Q: What does r2SCAN give for PtEu2BaO5 [P-4b2, no. 117]?
A: The ρ is 8.98 g/cm^3.

Q: What does HSE06 + spin-orbit coupling give for electrons as charge carriers in takedaite (Ca3B2O6)?
A: The (PF/τ)_max (300 K) is 3.1 ×10¹⁰ W/(m K² s), the (PF/τ)_max (600 K) is 8.6 ×10¹⁰ W/(m K² s) and the (PF/τ)_max (900 K) is 16 ×10¹⁰ W/(m K² s).

Task: estimate the r2SCAN+rVV10 result for the Ti-ended Ti3AlC2(0001)/Bi(0001) interface.
Answer: ideal work of separation (W_sep) 1.84 J m⁻², W_adh (upper limit 2 × metal surface energy) 0.622 J m⁻², wetting angle θ 0 degrees and interfacial spacing d 2.45 angstrom

Task: estimate the r2SCAN+U+rVV10 result for C4H20MnN4O18V6 [P-1].
Answer: bulk modulus K 35 GPa

Task: estimate the LAK result for InAuPd4 [C2/m, no. 12] (remark: doubtful: it includes the strain energy of another functional's geometry).
Answer: formation energy per atom -0.30 eV per atom

Q: What does r2SCAN give for ZnAgLa3 [Cmcm, no. 63]?
A: The La-5d N(EF) per eV per La atom is 1.17, the La-4f N(EF) per eV per La atom is 0.10, the Ag-4d N(EF) per eV per Ag atom is 0.10 and the Zn-3d N(EF) per eV per Zn atom is 0.014.

Task: estimate the r2SCAN result for Ga2IrNiLa [I-4m2, no. 119].
Answer: bandwidth of hyperbolic dispersion 0.00 eV and mean imaginary dielectric constant ε₂ due to interband transitions at wavelengths of 800 to 2500 nm 36

Q: What does r2SCAN+rVV10 with HSE06 band edges give for P6422 TaSi2(0001) on Pnma BaCu2S2(001) (remark: this method failed a lab check: a barrier's change between two metals on one substrate)?
A: The barrier height ΦBn is 1.41 eV and the barrier height ΦBp is 0.62 eV.

Task: estimate the r2SCAN+SOC result for PbCdCu2S2Se2 [C2, no. 5] ([010]–[100] shear strain: +2.4%).
Answer: mean density of states in a window of roughly ±0.2 eV centred on EF 0.213 states/eV per atom

When BaSi2 (Pnma) is measured, the thermal conductivity is 1.55 W/(m K) (293 K, approximate).
Task: estimate the HSE06 result for orthorhombic BaSi2 (temperature: 300).
Answer: κph at 300 K along the most thermally conductive direction, from the BTE at the HSE06 level 1.48 W/(m K), κL,avg (300 K, isotopically pure, BTE, HSE06) 1.32 W/(m K), four-phonon scattering fraction for heat-carrying phonons at 300 K (BTE, HSE06) 5.8 %, phonon mean-free-path at a normalised accumulated thermal conductivity of 0.5 at 300 K (Peierls–Boltzmann equation, HSE06) 30.6 nm, aa component of the lattice thermal conductivity tensor at 300 K (phonon Boltzmann equation, DFT-HSE06) 1.15 W/(m K) and bb component of the lattice thermal conductivity tensor at 300 K (BTE with HSE06 force constants) 1.48 W/(m K)

Task: estimate the r2SCAN+rVV10 result for C8H14CdCl2N6O2 [P-1, no. 2].
Answer: splitting of the top two valence bands 0.03 eV

Q: What does r2SCAN + spin-orbit coupling give for W2CuLaO8 [P-1, no. 2] (remark: The undoped crystal's own electrons and holes change the coefficient by 10 μV/K or more up to 10¹⁸ per cm³ at 900 K, and the second set's often at heavier doping and lower temperature too. Those values hang on the gap, and on giving electrons and holes the same relaxation time. r2SCAN usually makes a gap too narrow. HSE06 gives these bands a gap of 2.63 eV)?
A: The undoped electrical conductivity over relaxation time at 900 K is 0.00069 ×10¹⁸ per Ω m s.